DFT results

PtCo2Y6 [Immm, orthorhombic] was studied in DFT (r2SCAN), where its Y 4d projected DOS at the Fermi level (states/eV per Y atom) equals 0.81, its Co 3d projected DOS at the Fermi level (states/eV per Co atom) equals 0.56 and its Pt 5d projected DOS at the Fermi level (states/eV per Pt atom) equals 0.11.
Y5As [R-3m, rhombohedral] was studied in DFT-PBEsol, where its calculated energy band gap equals 0.0 eV.
Al12W [Im-3, cubic] was studied in DFT (r2SCAN), where its DOS at E_F with SOC equals 0.27 per eV per atom and its cohesion energy calculated with SO coupling equals 3.96 eV per atom.
Li2Se(110) with a LiTa3O8(110) overlayer was studied in r2SCAN+rVV10, where its interface separation energy equals 1.09 J/m2, its shortest distance across the interface equals 1.93 Å and its interface dipole Δ equals 1.49 eV.
RhHgAgCl6 [P-31c, trigonal] was studied in DFT (r2SCAN), where its EFG tensor eigenvalue V_zz for Ag equals -1.30 ×10²¹ V/m², its asymmetry parameter of the electric field gradient at Ag equals 0.00, its EFG tensor eigenvalue V_zz for Rh equals -0.16 ×10²¹ V/m², its asymmetry parameter of the electric field gradient at Rh equals 0.00, its EFG tensor eigenvalue V_zz for Cl equals -17.1 ×10²¹ V/m² and its asymmetry parameter of the electric field gradient at Cl equals 0.91.
Within r2SCAN+rVV10, CsPbScCl6 [P312] is found to have a nearest-neighbour bond length d(Sc–Cl) of 2.50 Å, a nearest-neighbour bond length d(Pb–Cl) of 2.87 Å and a nearest-neighbour bond length d(Cs–Cl) of 3.43 Å.
Sr2Nb5O9(001) with a ScRh3(100) overlayer was studied in r2SCAN+rVV10, where its interface separation energy equals 2.21 J/m2, its shortest distance across the interface equals 2.32 Å and its contact potential equals 2.12 eV.
PaHI2 [R3m, rhombohedral] was studied in r2SCAN+rVV10, where its absolute local spin moment on Pa including SOC equals 1.11 μ_B and its net μ_spin (SOC) equals 1.94 μB per formula unit.
Within hybrid DFT (HSE06), sarcopside-type Co3P2O8 is found to have a calculated energy band gap of 4.5 eV.
Within HSE06 with spin–orbit coupling, n-type conduction in Ta6Mg3O11 [P-3m1, trigonal] is found to have a thermopower S with 1e+18 carriers/cm³ at 900 K of -662 uV/K, a thermopower S with 1e+19 carriers/cm³ at 900 K of -538 uV/K, a thermopower S with 1e+20 carriers/cm³ at 900 K of -341 uV/K and a thermopower S with 1e+21 carriers/cm³ at 900 K of -142 uV/K.
Within DFT-PBEsol, CdCa2SO6 [R-3, rhombohedral] is found to have a transverse sound velocity v_t of the polycrystalline aggregate of 2.845 km s⁻¹ and a Debye temperature from elastic constants of 428.7 K.
the Au(111)–ZnO(10−10) interface was studied in r2SCAN+rVV10 (remark: this method failed a lab check: a work of adhesion's change between two substrates), where its work of interfacial separation per unit area equals 1.24 J/m2, its work of adhesion (lesser of the work of separation and twice the metal surface energy) equals 1.24 J/m2 and its equilibrium contact angle equals 89 deg.
GaRhIrTi [F-43m, cubic] was studied in hybrid DFT (HSE06), where its electronic DOS in a window of about ±0.2 eV centered on the Fermi energy equals 0.752 states/eV per atom and its avg. Fermi velocity v_F equals 3.065 10⁵ m/s.
PdZr2N [Cmcm, orthorhombic] was studied in DFT (r2SCAN), where its EFG tensor eigenvalue V_zz for N equals 0.47 ×10²¹ V/m², its asymmetry parameter of the electric field gradient at N equals 0.29, its N NQCC (absolute value) equals 0.231 MHz and its highest ν_NQR(N) equals 0.190 MHz.
ordered K1.5Li0.5PuO3 [C2/m, monoclinic] was studied in DFT (r2SCAN), where its net magnetization equals 0.0 μ_B/atom.
Au4ZrSc3 [R-3m, rhombohedral] was studied in DFT (r2SCAN), where its volume-specific absorption cross-section σ_abs/V of a small sphere in H₂O (400–700 nm) equals 25 μm²/μm³ and its volume-specific absorption cross-section σ_abs/V of a small sphere in H₂O (700–1350 nm) equals 8.4 μm²/μm³.